CuNaK₃Cl₆ in R-3m by PET-OMat-S (machine-learned potential) → volume of the conventional unit cell (hexagonal axes, Z = 3) 973.8 Å³